Computed values

Within r2SCAN, P-for-Si substitution at the TiSi2(311)/Si(111) interface, TiSi2 in the C54 phase (1.3×10¹⁴ per cm²) (remark: the contact is strongly strained; the reference site may not be converged; an idealized interface; this method failed its lab check) is found to have an energy change on moving the impurity from bulk silicon to the interface of -0.97 eV, an E_seg (bulk C54-TiSi2 → interface) of -0.24 eV and an E_bulk(C54-TiSi2) − E_bulk(Si) of the dopant of -0.73 eV.